Calculated properties

crystal, symmetry, case, theory, longest Mg–neighbour distance in the first coordination sphere [Å], volumetric strain [%]
high-pressure clinoenstatite (MgSiO3), C2/c, at 4 GPa, HSE06, 2.271, -3.463